Compound  Symmetry  System  Functional  Result
sudovikovite (PtSe2)  -  -  r2SCAN+rVV10  bulk/shear modulus ratio 1.50; longitudinal speed of sound 3.05 km s⁻¹; transverse acoustic velocity 1.81 km s⁻¹; average acoustic velocity 2.00 km s⁻¹; Debye temperature (ΘD) 216 K; minimum lattice thermal conductivity κ_min 0.49 W/m-K
Ac2CoFeO6  P4/mmm  -  r2SCAN+U  splitting between the top valence band and the next same-spin band 0.00 eV
Co3CrO8  Cc  -  r2SCAN+U  Vzz(Cr) 6.78 ×10²¹ V/m²; ηQ(Cr) 0.26; abs(CQ) for Cr 24.6 MHz; highest-frequency Cr NQR line 12.4 MHz
WCoB  Pnma  p-type conduction  HSE06 + SOC  thermopower at 600 K for a doping level of 1e+18 cm⁻³ -10 μV K⁻¹; thermopower at 600 K for a doping level of 1e+19 cm⁻³ -10 μV K⁻¹; thermopower at 600 K for a doping level of 1e+20 cm⁻³ -9 μV K⁻¹; thermopower at 600 K for a doping level of 1e+21 cm⁻³ -1 μV K⁻¹
Cu3Zn3Ga  Cmmm  -  r²SCAN  worst-axis resistivity scaling figure of merit ρ0 × λ 9.98 ×10⁻¹⁶ Ω m²
Rb2Zr(IO3)6  R-3  -  r²SCAN  average volume of rubidium atoms by Bader partitioning 25.5 Å^3; average volume of zirconium atoms by Bader partitioning 10.1 Å^3; average volume of iodine atoms by Bader partitioning 17.1 Å^3; average volume of oxygen atoms by Bader partitioning 16.1 Å^3
Sr2Pd5Au5  Pmmm  -  MS-B86bl  density of states within about 0.4 eV of the Fermi energy 0.495 states/eV per atom
SnS3  P1  -  r2SCAN+rVV10  E_f -0.38 eV per atom